Compound & Symmetry & Theory & net spin moment [μB per atom] \\
\hline
Tl$_2$HgVCl$_6$ & I4/m, #87 & r2SCAN+U+rVV10 & 0.30 \\
CoPt5Cu4 & P4/mmm & r²SCAN & 0.28 \\